[r2SCAN meta-GGA] Ti4PdPt3SnSi3 in R3m, no. 160: conventional cell volume (hexagonal axes) = 631.1 Å³, number of formula units Z = 3, volume per atom = 17.53 Å³
[HISS] Ca2PdZn2 in Immm, no. 71: unit cell volume (10 atoms) = 226.3 Å³, volume per atom = 22.63 Å³
[r2SCAN+rVV10] Rb2CuICl3 in Aea2, no. 41: cell volume V = 855.1 Å³, number of formula units Z = 4
[r2SCAN meta-GGA] rubidium hydroxide in P2_1/m, no. 11: unit cell volume (6 atoms) = 100.8 Å³